{"formula": "Au8Al intermetallic", "sg": "I4/mmm, no. 139", "xc": "DFT (r2SCAN)", "ρλ product along the least favorable axis [×10⁻¹⁶ Ω m²]": 11.1}
{"formula": "Mg14AgIn", "sg": "P4/mmm", "xc": "DFT (r2SCAN)", "ρλ product along the least favorable axis [×10⁻¹⁶ Ω m²]": 11.9}
{"formula": "ordered Hf0.8Zr0.2Rh", "sg": "P4/mmm, no. 123", "xc": "DFT (r2SCAN)", "ρλ product along the least favorable axis [×10⁻¹⁶ Ω m²]": 25.1}
{"formula": "calcium silver gold germanide (CaAg2Au4Ge)", "sg": "R-3m, no. 166", "xc": "DFT (r2SCAN)", "ρλ product along the least favorable axis [×10⁻¹⁶ Ω m²]": 18.0}
{"formula": "vanadium ruthenium arsenide (VRuAs)", "sg": "P-62m, no. 189", "xc": "DFT (r2SCAN)", "ρλ product along the least favorable axis [×10⁻¹⁶ Ω m²]": 37.1}
{"formula": "V3Rh3Pt2 intermetallic", "sg": "Pmmm, no. 47", "xc": "DFT (r2SCAN)", "ρλ product along the least favorable axis [×10⁻¹⁶ Ω m²]": 19.1}
{"formula": "ScMn2Al4 intermetallic", "sg": "I4/mmm, no. 139", "xc": "DFT (r2SCAN)", "ρλ product along the least favorable axis [×10⁻¹⁶ Ω m²]": 20.0}
{"formula": "Ca3Mg2Zn7 intermetallic", "sg": "R-3m, no. 166", "xc": "DFT (r2SCAN)", "ρλ product along the least favorable axis [×10⁻¹⁶ Ω m²]": 13.3}
{"formula": "BaPd2In intermetallic", "sg": "R-3m, no. 166", "xc": "DFT (r2SCAN)", "ρλ product along the least favorable axis [×10⁻¹⁶ Ω m²]": 50.9}
{"formula": "Nb2RuZn3 intermetallic", "sg": "P6_3/mmc, no. 194", "xc": "DFT (r2SCAN)", "ρλ product along the least favorable axis [×10⁻¹⁶ Ω m²]": 17.0}
{"formula": "barium nickel silicide (BaNiSi2)", "sg": "R-3m, no. 166", "xc": "DFT (r2SCAN)", "ρλ product along the least favorable axis [×10⁻¹⁶ Ω m²]": 32.0}
{"formula": "yttrium platinum gold silicide (Y2Pt3AuSi4)", "sg": "P-4m2, no. 115", "xc": "DFT (r2SCAN)", "ρλ product along the least favorable axis [×10⁻¹⁶ Ω m²]": 21.4}
{"formula": "Ba5Pt2Au intermetallic", "sg": "Cmcm, no. 63", "xc": "DFT (r2SCAN)", "ρλ product along the least favorable axis [×10⁻¹⁶ Ω m²]": 129}
{"formula": "Chevrel-phase ErMo6Se8", "xc": "DFT (r2SCAN)", "ρλ product along the least favorable axis [×10⁻¹⁶ Ω m²]": 105}
{"formula": "Zn6InGa12", "sg": "R-3m", "xc": "DFT (r2SCAN)", "ρλ product along the least favorable axis [×10⁻¹⁶ Ω m²]": 12.9}
{"formula": "zirconium aluminum silicide (Zr2AlSi)", "sg": "P2_1/m, no. 11", "xc": "DFT (r2SCAN)", "ρλ product along the least favorable axis [×10⁻¹⁶ Ω m²]": 33.5}
{"formula": "magnesium rhodium palladium boride (MgRh2PdB)", "sg": "P4/mmm, no. 123", "xc": "DFT (r2SCAN)", "ρλ product along the least favorable axis [×10⁻¹⁶ Ω m²]": 14.9, "transport spin polarization P_t [%]": -27}
{"formula": "ordered Ba0.5Ca0.5RhN", "sg": "P-4m2, no. 115", "xc": "DFT (r2SCAN)", "ρλ product along the least favorable axis [×10⁻¹⁶ Ω m²]": 88.7}
{"formula": "tungsten silicide (W2Si)", "sg": "Fddd, no. 70", "xc": "DFT (r2SCAN)", "ρλ product along the least favorable axis [×10⁻¹⁶ Ω m²]": 26.3}
{"formula": "Mg4Cu3Ag intermetallic", "sg": "P4/mmm, no. 123", "xc": "DFT (r2SCAN)", "ρλ product along the least favorable axis [×10⁻¹⁶ Ω m²]": 9.72}
{"formula": "TiV5Au2 intermetallic", "sg": "P-4m2, no. 115", "xc": "DFT (r2SCAN)", "ρλ product along the least favorable axis [×10⁻¹⁶ Ω m²]": 19.8}
{"formula": "Y2Pt5Zn5 intermetallic", "sg": "Pmmm, no. 47", "xc": "DFT (r2SCAN)", "ρλ product along the least favorable axis [×10⁻¹⁶ Ω m²]": 19.5}
{"formula": "NbVAl2 intermetallic", "sg": "P4/mmm, no. 123", "xc": "DFT (r2SCAN)", "ρλ product along the least favorable axis [×10⁻¹⁶ Ω m²]": 32.6}
{"formula": "CrPt6Zn intermetallic", "sg": "P4/mmm, no. 123", "xc": "DFT (r2SCAN)", "ρλ product along the least favorable axis [×10⁻¹⁶ Ω m²]": 14.6}
{"formula": "Ru2MnSi", "sg": "P4/mmm", "xc": "DFT (r2SCAN)", "ρλ product along the least favorable axis [×10⁻¹⁶ Ω m²]": 20.1, "transport spin polarization P_t [%]": 80}
{"formula": "barium yttrium sulfide (BaYS2)", "sg": "R-3m, no. 166", "xc": "r2SCAN+rVV10", "ρλ product along the least favorable axis [×10⁻¹⁶ Ω m²]": 19.2}
{"formula": "CeIrIn intermetallic", "sg": "P-62m, no. 189", "xc": "DFT (r2SCAN)", "ρλ product along the least favorable axis [×10⁻¹⁶ Ω m²]": 31.2}
{"formula": "V2MnNi9 intermetallic", "sg": "P4/mmm, no. 123", "xc": "DFT (r2SCAN)", "ρλ product along the least favorable axis [×10⁻¹⁶ Ω m²]": 50.1, "transport spin polarization P_t [%]": 15}
{"formula": "Ti3SiN", "sg": "Cmcm, no. 63", "xc": "DFT (r2SCAN)", "ρλ product along the least favorable axis [×10⁻¹⁶ Ω m²]": 34.3}
{"formula": "Na3PdO4", "sg": "P2/c", "xc": "DFT (r2SCAN)", "ρλ product along the least favorable axis [×10⁻¹⁶ Ω m²]": 61.6, "transport spin polarization P_t [%]": -100}
{"formula": "Zr2Pt2Zn3", "sg": "C2/m", "xc": "DFT (r2SCAN)", "ρλ product along the least favorable axis [×10⁻¹⁶ Ω m²]": 17.1}
{"formula": "PdBi", "sg": "P63/mmc", "xc": "DFT (r2SCAN)", "ρλ product along the least favorable axis [×10⁻¹⁶ Ω m²]": 11.9}